{"formula": "tetragonal Ti5Si2Sb", "sg": "I4/mcm", "xc": "DFT (r2SCAN)", "worst-axis resistivity scaling figure of merit ρ_0 × λ [×10⁻¹⁶ Ω m²]": 24.9}